When ordered Ta$_{0.5}$Nb$_{0.5}$Zn (P4/mmm, no. 123) is calculated with MS0, the unit cell volume (4 atoms) is 62.06 Å³.

When LaPdIn$_{2}$ (Fm$\bar{3}$m, no. 225) is calculated with PET-OMAD-S (machine-learned potential), the unit cell volume (Z = 4) is 363.4 Å³.

When hcp Ru (P63/mmc) is calculated with EAM (force field), the unit cell volume is 27.16 Å³ and the number of atoms in the cell is 2.

We ran MS-PBEl on HfPd2In (P4/mmm) and found that its unit cell volume is 71.78 Å³ and its number of formula units Z is 1.

We ran PBEsol on VWCo$_{2}$Ge$_{2}$ (Pmn2$_{1}$, no. 31) and found that its unit cell volume (12 atoms) is 152.7 Å³ and its volume per atom is 12.73 Å³.

When YSc$_{2}$AlN$_{4}$ (I$\bar{4}$m2, no. 119) is calculated with PBEsol, the unit cell volume (16 atoms) is 183.8 Å³.

When HgMnH$_{6}$ (C2/m, no. 12) is calculated with SCAN+rVV10, the unit cell volume (16 atoms) is 160.3 Å³ and the volume per atom is 10.02 Å³.

When ordered Mg$_{0.5}$Hg$_{0.5}$O (C2/c, no. 15) is calculated with r2SCAN, the unit cell volume (16 atoms) is 208.4 Å³.

We ran PBE on Au$_{2}$Ni$_{3}$Sb$_{2}$ (Cm, no. 8) and found that its unit cell volume (14 atoms) is 239.0 Å³ and its volume per atom is 17.07 Å³.

We ran PBEsol on TaNb (Cmmm, no. 65) and found that its unit cell volume is 70.39 Å³ and its number of formula units Z is 2.

We ran rev-vdW-DF2 on BN (P$\bar{6}$m2, no. 187) and found that its unit cell volume is 35.36 Å³ and its number of formula units Z is 2.

When Rb$_{2}$PdTe$_{2}$ (Immm, no. 71) is calculated with r2SCAN+rVV10, the unit cell volume (Z = 2) is 345.6 Å³.

We ran HSE06 on NbGe$_{2}$ (I4/mmm, no. 139) and found that its unit cell volume (Z = 2) is 96.47 Å³.

When Mg$_{2}$SSe (R$\bar{3}$m, no. 166) is calculated with PET-OMAD-S (machine-learned potential), the unit cell volume (hexagonal axes) is 225.2 Å³, the number of formula units Z is 3 and the volume per atom is 18.76 Å³.

We ran PBEsol on GaInAs2 (P-4m2) and found that its unit cell volume is 203.5 Å³ and its number of atoms in the cell is 8.

When Ba$_{2}$Pt$_{3}$NbO$_{12}$ (C2, no. 5) is calculated with r2SCAN, the unit cell volume is 522.7 Å³ and the number of atoms in the cell is 36.

We ran r2SCAN on YScAs (P4/nmm, no. 129) and found that its unit cell volume is 133.3 Å³ and its number of formula units Z is 2.

When Zr4NbC4 (I4/m) is calculated with HSE06, the unit cell volume is 250.3 Å³ and the number of formula units Z is 2.

When ZrPd$_{6}$Sb (P4/mmm, no. 123) is calculated with PET-OMAD-S (machine-learned potential), the unit cell volume (8 atoms) is 126.1 Å³ and the volume per atom is 15.76 Å³.

We ran r2SCAN on InAlAs$_{2}$ (P3m1, no. 156) and found that its unit cell volume is 102.2 Å³ and its number of formula units Z is 1.

We ran SevenNet-l3i5 (machine-learned potential) on Nb2C (P-3m1) and found that its unit cell volume is 42.93 Å³ and its number of formula units Z is 1.

We ran GFN1-xTB (tight binding) on wurtzite GaN and found that its unit cell volume (Z = 2) is 51.84 Å³.

When VMnAl2 (F-43m) is calculated with SG4, the unit cell volume is 202.2 Å³ and the number of formula units Z is 4.

When Ge$_{2}$Te$_{3}$ (C2, no. 5) is calculated with r2SCAN, the unit cell volume is 719.4 Å³ and the number of formula units Z is 4.

When CdHg$_{4}$S$_{2}$Te$_{3}$ (Cm, no. 8) is calculated with PBEsol, the unit cell volume is 614.9 Å³ and the number of formula units Z is 2.

We ran PET-OMAD-S (machine-learned potential) on LiAu$_{2}$As$_{2}$ (I4/mmm, no. 139) and found that its unit cell volume is 203.9 Å³, its number of formula units Z is 2 and its volume per atom is 20.39 Å³.

When Ni$_{3}$Pb$_{2}$S$_{2}$ (I2$_{1}$3, no. 199) is calculated with PBE, the unit cell volume is 532.8 Å³ and the number of atoms in the cell is 28.

We ran LDA on Sc$_{7}$GaN$_{8}$ (Cmmm, no. 65) and found that its unit cell volume is 343.3 Å³, its number of formula units Z is 2 and its volume per atom is 10.73 Å³.

When LaBi2O4I (P4/mmm) is calculated with SevenNet-0 (machine-learned potential), the unit cell volume (8 atoms) is 161.0 Å³.

When YAlSi (P-62m) is calculated with r2SCAN, the unit cell volume is 175.2 Å³, the number of atoms in the cell is 9 and the volume per atom is 19.47 Å³.

We ran PBEsol on CSn$_{3}$O$_{8}$ (R3m, no. 160) and found that its unit cell volume (hexagonal axes) is 813.7 Å³ and its number of formula units Z is 3.

We ran PET-OMAD-S (machine-learned potential) on In$_{3}$Al$_{4}$AsP$_{6}$ (R3m, no. 160) and found that its unit cell volume (hexagonal axes) is 959.5 Å³ and its number of formula units Z is 3.